Calculated properties

HSE06+SOC run on cadmium indium sulfide (CdIn2S4) in Fd-3m, cubic, positive charge carriers (holes) finished: (S²σ/τ)_max at room temperature = 35 ×10¹⁰ W/(m K² s), (S²σ/τ)_max at T = 600 K = 46 ×10¹⁰ W/(m K² s), (S²σ/τ)_max at T = 900 K = 56 ×10¹⁰ W/(m K² s)